DFT results

orthorhombic U(BH4)4 (space group Cmcm, no. 63)
functional: r2SCAN+rVV10
volumetric mass density: 2.77 g/cc
observed: U(BH4)4 (P41212): density = 2.71 g/cm³

tetragonal Ti3PdIn4 (space group P4/mmm, no. 123)
functional: DFT (r2SCAN)
calculated bandgap energy: 0.0 eV

tetragonal CsMgH2F (space group P4/mmm, no. 123)
functional: SOGGA
lowest q = 0 optical phonon frequency ν_opt (minus sign if imaginary): 162.4 cm⁻¹
orientationally averaged electronic relative permittivity ε_r,∞: 3.605
n_∞ (orientational average): 1.899
birefringence (n_e − n_o): -0.078

MnSnGeO5 (space group C2/c)
functional: r2SCAN+U
volume: 12 Å³/atom

triclinic LaIn2AuO6 (space group P-1, no. 2)
functional: MACE-MPA-0 (machine-learned potential)
ΔE_f: -1.8 eV per atom

rhombohedral Bi2MnTe4 (space group R-3m, no. 166)
functional: DFT (PBE)
ΔE_f: -0.2 eV per atom

tetragonal Nb2SnSiAs2 (space group P-4m2, no. 115), SL with (m, n) = (1, 1)
functional: MGGAC
density of states within about 0.4 eV of the Fermi energy: 0.254 states/eV per atom

RuB2 (space group Pmmn), at 600 K
functional: DFT (r2SCAN)
Λ_median of heat-carrying phonons: 29 nm
median heat-carrier speed: 3.7 km/s
median relaxation time τ of the heat carriers: 7.7 ps